Computed values

According to r²SCAN+rVV10, the calcium antimonide Ca2Sb (I4/mmm) has a ρ_calc of 3.58 g cm⁻³ and an atomisation energy per atom of 3.47 eV atom⁻¹. Experiment gives Ca2Sb (I4mm) a density of 3.65 g/cm³ (single crystal). According to DFT-PBE, the titanium osmium silicide TiOsSi (P-62m) has a ρ_calc of 10.42 g cm⁻³, an atomisation energy per atom of 6.80 eV atom⁻¹ and a DOS at EF of 0.66 per eV per atom. At the DFT-r2SCAN level, PbAs2O6 (P-31m) shows a ρ_calc of 6.57 g cm⁻³, a decomposition energy (negative if stable) of -67 meV/atom and an atomisation energy per atom of 4.24 eV atom⁻¹. In experiments on it, the density is 6.42 g/cm³ (288 K, specific gravity 15/15 C, crystalline salt). At the r²SCAN+rVV10 level, CsNiBr3 (cesium nickel tribromide) (P63/mmc) shows a ρ_calc of 4.82 g cm⁻³, a decomposition energy (negative if stable) of -44 meV/atom and an atomisation energy per atom of 3.31 eV atom⁻¹.